Simulation summary

Q: What does HSE give for a Nb-on-Hf substitution in ordered Hf0.25Zr0.75O2 in I-42m, No. 121?
A: The emission FWHM at 300 K for hole capture in charge state 0 is 0.69 eV.

Q: What does r²SCAN with HSE06 band edges give for a Co-on-Li substitution in BeLiN in P2_1/c, No. 14?
A: The emission FWHM at 300 K for hole capture in charge state 0 is 0.60 eV.

Q: What does r²SCAN with HSE06 band edges give for a vacant O site in Sc3YO6 in Ia-3, No. 206 (remark: further charges may be stable)?
A: The emission FWHM at 300 K for hole capture in charge state +1 is 0.68 eV.

Q: What does r²SCAN+rVV10 with HSE06 band edges give for a Pd-on-Mo substitution in 2H-MoS2 in P6_3/mmc, No. 194?
A: The spectral width of the emission at T = 300 K (e⁻ capture, initial q = 0) is 0.19 eV.

Task: estimate the r²SCAN with HSE06 band edges result for a vacant Cd site in GaCdPS in R3m, No. 160 (remark: further charges may be stable).
Answer: spectral width of the emission at T = 300 K (e⁻ capture, initial q = -1) 0.41 eV

Task: estimate the r²SCAN+rVV10 with HSE06 band edges result for a Te antisite on the Cd site in Zn2CdTe3 in Cc, No. 9.
Answer: emission FWHM at 300 K for hole capture in charge state -1 0.44 eV